Computed values

[r²SCAN] skutterudite RuSb3: density = 7.64 g/cm³, energy above competing phases = 69 meV/atom, cohesive energy = 3.63 eV/atom, states at Fermi level = 1.05 per eV per atom
[r2SCAN+rVV10] monoclinic FrCs2AgAt4 (Cm, No. 8): density = 6.09 g/cm³, energy above competing phases = 46 meV/atom
[r2SCAN+U] CrRuO4 (I41md): density = 5.88 g/cm³, states at Fermi level = 0.335 per eV per atom
[r2SCAN+rVV10] orthorhombic rubidium palladium selenide (Rb2Pd3Se4) (Fmmm, No. 69): density = 5.65 g/cm³, energy above competing phases = -57 meV/atom, cohesive energy = 3.68 eV/atom
[r²SCAN] trigonal silver beryllium aluminum sulfide (AgBe3AlS5) (P31m, No. 157): density = 3.31 g/cm³, energy above competing phases = 34 meV/atom, cohesive energy = 4.33 eV/atom
[r²SCAN] LiPd2GaO6 (C2/c): density = 5.43 g/cm³, cohesive energy = 4.11 eV/atom
[PBE] KTlO (C2/m): density = 5.79 g/cm³, energy above competing phases = -86 meV/atom, cohesive energy = 2.96 eV/atom
[r2SCAN+rVV10] monoclinic LiPb2SbTe4 (C2/m, No. 12): density = 7.03 g/cm³, cohesive energy = 3.07 eV/atom